Calculated properties

[r²SCAN] Sc2RuIr in #123: C13 = 107.3 GPa, C33 = 285.1 GPa, C44 = 67.24 GPa, Poisson's ratio (Hill) = 0.303, longitudinal sound velocity vl (polycrystalline) = 5.264 km/s, transverse sound velocity vt of the polycrystalline aggregate = 2.800 km/s
[PBEsol] Y2PtZn in #123, with the lattice vectors of Y2NiZn: C13 = 81.99 GPa, C33 = 138.8 GPa, C44 = 52.09 GPa, Poisson's ratio (Hill) = 0.316, longitudinal sound velocity vl (polycrystalline) = 4.306 km/s, transverse sound velocity vt of the polycrystalline aggregate = 2.234 km/s
[PBEsol] Sr2MgO2ClBr in #107: C13 = 23.04 GPa, C33 = 43.83 GPa, C44 = 25.79 GPa, Poisson's ratio (Hill) = 0.212, longitudinal sound velocity vl (polycrystalline) = 4.632 km/s, transverse sound velocity vt of the polycrystalline aggregate = 2.799 km/s
[r²SCAN] Cd3ZnSe4 in #160: C13 = 37.81 GPa, C33 = 93.10 GPa, C44 = 14.69 GPa, Poisson's ratio (Hill) = 0.355, longitudinal sound velocity vl (polycrystalline) = 3.744 km/s, transverse sound velocity vt of the polycrystalline aggregate = 1.773 km/s
[PBEsol] Ga2O6BrCl in #160: C13 = 7.86 GPa, C33 = 15.68 GPa, C44 = 7.95 GPa, Poisson's ratio (Hill) = 0.245, longitudinal sound velocity vl (polycrystalline) = 2.914 km/s, transverse sound velocity vt of the polycrystalline aggregate = 1.692 km/s
[r²SCAN] MgCdHg2Te4 in #160: C13 = 26.10 GPa, C33 = 64.75 GPa, C44 = 11.98 GPa, Poisson's ratio (Hill) = 0.343, longitudinal sound velocity vl (polycrystalline) = 3.057 km/s, transverse sound velocity vt of the polycrystalline aggregate = 1.494 km/s
[HISS+SOC] GaAl3P3Sb in R3m: C13 = 42.82 GPa, C33 = 169.3 GPa, C44 = 44.88 GPa, Poisson's ratio (Hill) = 0.252, empirical Vickers hardness estimate = 7.561 GPa, longitudinal sound velocity vl (polycrystalline) = 6.648 km/s
[PBEsol] Ta2CrZn in P4/mmm: C13 = 161.6 GPa, C33 = 237.7 GPa, C44 = 63.10 GPa, Poisson's ratio (Hill) = 0.347, longitudinal sound velocity vl (polycrystalline) = 4.686 km/s, transverse sound velocity vt of the polycrystalline aggregate = 2.267 km/s
[HSE06] TaIr in #123: C13 = 210.7 GPa, C33 = 536.4 GPa, C44 = 145.5 GPa, Poisson's ratio (Hill) = 0.326, longitudinal sound velocity vl (polycrystalline) = 4.849 km/s, transverse sound velocity vt of the polycrystalline aggregate = 2.462 km/s
[LDA] Ti2Ir2BiSb in #115: C13 = 133.6 GPa, C33 = 245.5 GPa, C44 = 59.38 GPa, Poisson's ratio (Hill) = 0.346, longitudinal sound velocity vl (polycrystalline) = 4.626 km/s, transverse sound velocity vt of the polycrystalline aggregate = 2.242 km/s
[PBEsol] Fe6Co2Pd3Ni in #99: C13 = 174.9 GPa, C33 = 282.2 GPa, C44 = 122.8 GPa, largest single-site spin moment (m_max) = 2.969 μB, Poisson's ratio (Hill) = 0.310
[r²SCAN] Mn4CuC2As in #187, with the lattice vectors of Mn4AuC2As: C13 = 53.41 GPa, C33 = 125.3 GPa, C44 = 50.93 GPa, largest single-site spin moment (m_max) = 2.747 μB, Poisson's ratio (Hill) = 0.262, longitudinal sound velocity vl (polycrystalline) = 5.045 km/s
[PBEsol] TaPd in #123: C13 = 163.6 GPa, C33 = 370.0 GPa, C44 = 129.1 GPa, free-carrier plasma energy averaged over all directions = 6.555 eV, unscreened plasma energy in the basal plane = 6.570 eV, Drude ħω_p (c-axis component) = 6.527 eV
[PBEsol] ZrPdAg in #107: C13 = 106.5 GPa, C33 = 251.7 GPa, C44 = 63.23 GPa, Poisson's ratio (Hill) = 0.347
[PBEsol] NaGaSe2 in R-3m: C13 = 22.32 GPa, C33 = 75.81 GPa, C44 = 24.17 GPa, Poisson's ratio (Hill) = 0.260, longitudinal sound velocity vl (polycrystalline) = 4.148 km/s, transverse sound velocity vt of the polycrystalline aggregate = 2.362 km/s
[HSE06] Co2Pt2IrAl in #99: C13 = 167.2 GPa, C33 = 237.0 GPa, C44 = 119.5 GPa, largest single-site spin moment (m_max) = 2.481 μB, Poisson's ratio (Hill) = 0.306, longitudinal sound velocity vl (polycrystalline) = 4.608 km/s
[PBEsol] KSnSb in #160: C13 = 12.30 GPa, C33 = 36.57 GPa, C44 = 13.28 GPa, Poisson's ratio (Hill) = 0.243, longitudinal sound velocity vl (polycrystalline) = 3.151 km/s, transverse sound velocity vt of the polycrystalline aggregate = 1.836 km/s
[WC] BaSnV2O8 in #164: C13 = 49.70 GPa, C33 = 113.0 GPa, C44 = 19.65 GPa, Poisson's ratio (Hill) = 0.366, longitudinal sound velocity vl (polycrystalline) = 5.181 km/s, transverse sound velocity vt of the polycrystalline aggregate = 2.378 km/s
[PBEsol] Cd2HgZnS4 in #115: C13 = 57.69 GPa, C33 = 82.45 GPa, C44 = 28.59 GPa, Poisson's ratio (Hill) = 0.360, longitudinal sound velocity vl (polycrystalline) = 4.080 km/s, transverse sound velocity vt of the polycrystalline aggregate = 1.907 km/s
[HSE06] YFe in #194: C13 = 45.30 GPa, C33 = 244.4 GPa, C44 = 33.90 GPa, Poisson's ratio (Hill) = 0.288, longitudinal sound velocity vl (polycrystalline) = 5.143 km/s, transverse sound velocity vt of the polycrystalline aggregate = 2.806 km/s
[PBEsol] K2InBiI6 in #146: C13 = 11.51 GPa, C33 = 14.40 GPa, C44 = 7.28 GPa, Poisson's ratio (Hill) = 0.360, longitudinal sound velocity vl (polycrystalline) = 2.120 km/s, transverse sound velocity vt of the polycrystalline aggregate = 0.992 km/s